{"compound": "Ti₂UTeO₁₀", "space_group": "#15", "method": "r2SCAN", "unit cell volume [Å³]": 706.2, "number of formula units Z": 4}
{"compound": "Bi₅Ti₂O₁₂", "space_group": "#12", "method": "LDA", "cell volume V [Å³]": 524.2, "number of atoms in the cell": 38}
{"compound": "wurtzite ZnO", "method": "PBEsol", "volume of the conventional unit cell [Å³]": 47.43, "number of formula units Z": 2}
{"compound": "Zn₂Na₂O₃", "space_group": "#14", "method": "r2SCAN", "unit cell volume [Å³]": 177.7, "number of formula units Z": 2}
{"compound": "HgCd₄S₅", "space_group": "#82", "method": "Stillinger-Weber (force field)", "conventional cell volume [Å³]": 497.9, "number of formula units Z": 2}
{"compound": "Pt₆GeSi₂", "space_group": "#189", "method": "PET-OMat-S (machine-learned potential)", "volume of the conventional unit cell [Å³]": 137.3, "number of formula units Z": 1}
{"compound": "Pd₃SrO₄", "space_group": "#223", "method": "r2SCAN", "unit-cell volume (16 atoms) [Å³]": 199.7}
{"compound": "Cu₃CdO₄", "space_group": "#6", "method": "PBEsol", "unit cell volume (Z = 1) [Å³]": 94.97}
{"compound": "orthorhombic IrSi", "method": "revTPSS", "cell volume V [Å³]": 110.9, "number of formula units Z": 4}
{"compound": "Fe₂P", "space_group": "#166", "method": "r2SCAN", "unit cell volume (hexagonal axes, Z = 3) [Å³]": 114.8}
{"compound": "NbS", "space_group": "#187", "method": "HISS", "unit-cell volume (2 atoms) [Å³]": 30.28, "volume per atom [Å³]": 15.14}
{"compound": "Nb", "space_group": "Im-3m", "method": "GFN1-xTB (tight binding)", "volume of the unit cell [Å³]": 38.16, "number of atoms in the cell": 2}
{"compound": "Pt₂W", "space_group": "#63", "method": "PBEsol", "unit cell volume (Z = 4) [Å³]": 180.1}
{"compound": "WNiPb₂O₆", "space_group": "#225", "method": "PBEsol", "volume of the unit cell [Å³]": 492.1, "number of formula units Z": 4}
{"compound": "D022 Pd₃Ta", "method": "EAM (force field)", "unit cell volume [Å³]": 125.9, "number of atoms in the cell": 8}
{"compound": "GaIn₂N₃", "space_group": "#156", "method": "MACE-MPA-0 (machine-learned potential)", "volume of the unit cell (Z = 2) [Å³]": 176.2}
{"compound": "WErO₄", "space_group": "#65", "method": "PET-OMat-S (machine-learned potential)", "cell volume V [Å³]": 159.9, "number of atoms in the cell": 12}
{"compound": "VNbN", "space_group": "P3m1", "method": "MACE-MPA-0 (machine-learned potential)", "unit-cell volume [Å³]": 36.17, "number of atoms in the cell": 3, "volume per atom [Å³]": 12.06}
{"compound": "GaPt₂CdBa", "space_group": "#119", "method": "r2SCAN", "volume of the unit cell [Å³]": 226.1, "number of atoms in the cell": 10}
{"compound": "half-Heusler SnPtHf", "method": "r2SCAN+rVV10", "cell volume (Z = 4) [Å³]": 252.8, "volume per atom [Å³]": 21.07}
{"compound": "Ba₁₁Sb₄Te₅", "space_group": "#9", "method": "r2SCAN+rVV10", "unit-cell volume (Z = 4) [Å³]": 3366}
{"compound": "PbFr₂Cl₄", "space_group": "#139", "method": "r2SCAN+SOC", "unit cell volume [Å³]": 567.3, "number of atoms in the cell": 14}
{"compound": "SbAlSe₂Te", "space_group": "#160", "method": "LDA", "volume of the conventional unit cell (hexagonal axes) [Å³]": 374.5, "number of formula units Z": 3}
{"compound": "TiTlK₂Br₆", "space_group": "#2", "method": "r2SCAN+U+rVV10", "unit cell volume (10 atoms) [Å³]": 340.2}